{"formula": "ScRu2Al", "sg": "P4/mmm", "xc": "DFT-r2SCAN", "calculated band gap [eV]": 0.00}
{"formula": "PaCuPO", "sg": "P4/nmm", "xc": "DFT-r2SCAN", "absorption of a small sphere in water (400 to 700 nm) [μm²/μm³]": 16, "absorption of a small sphere in water (700 to 1350 nm) [μm²/μm³]": 5.5}
{"formula": "Ru5Sc2GeB2", "sg": "P4/mbm", "xc": "DFT-r2SCAN", "unscreened plasma energy of free electrons [eV]": 3.82, "least unscreened plasma energy over polarisations [eV]": 2.59, "lowest plasmon [eV]": 21.90, "sunlight absorbed by an opaque piece [%]": 47, "daylight through a 10 nm film [%]": 35, "width of hyperbolic range [eV]": 0.00}
{"formula": "InAuI2", "sg": "C2/m", "case": "+1% uniaxial strain along [100]", "xc": "PBEsol+D3(BJ)+SOC", "calculated smallest direct gap [eV]": 1.054}
{"formula": "NbNO2F6", "sg": "C2/m", "case": "at 0.5 GPa", "xc": "HSE06+BSE", "binding energy of the lowest direct exciton [eV]": 3.080, "energy of the lowest bright exciton [eV]": 4.265, "refractive index at 589 nm with excitons": 1.654}
{"formula": "NiCo3Si4", "sg": "R3", "xc": "DFT-r2SCAN", "volume [Å³/atom]": 10.6}
{"formula": "CaFe2(P2O7)2", "sg": "P-1", "xc": "r2SCAN+U", "hole mass (at 7° from [11−1]) [m_e]": 2.8, "hole mass (at 15° from [101]) [m_e]": 5.8, "hole mass (at 21° from [1−1−1]) [m_e]": 22}
{"formula": "Al4Au3ScLa2", "sg": "P-4m2", "xc": "DFT-r2SCAN", "electrons per atom (filled shells, Au 5d)": 9.5, "band centre from the Fermi level (filled shells, Au 5d) [eV]": -5.29, "electrons per atom (filled shells, Al 3p)": 2.4, "band centre from the Fermi level (filled shells, Al 3p) [eV]": -2.49}
{"formula": "EuBr2", "sg": "Pa-3", "xc": "r2SCAN+rVV10", "volume [Å³/atom]": 33.8}
{"formula": "Zn3Be2SSe4", "sg": "Cm", "xc": "DFT-PBEsol", "mean electron mass [m_e]": 0.17}
{"formula": "Pt3Pd5V4", "sg": "C2", "case": "+3% equibiaxial strain in (001)", "xc": "DFT-r2SCAN", "lattice constant a [Å]": 9.288, "lattice constant b [Å]": 8.578, "lattice constant c [Å]": 4.545, "density [g/cm³]": 12.50, "mean distance to the nearest neighbour [Å]": 2.639, "shortest distance from V to its first shell of neighbours [Å]": 2.626}
{"formula": "Ia-3 La2O3(110) on Fd-3m MgAl2O4(110)", "xc": "r2SCAN+rVV10 with HSE06 band edges", "valence offset (film less substrate) [eV]": 1.30, "conduction offset (film less substrate) [eV]": -1.06}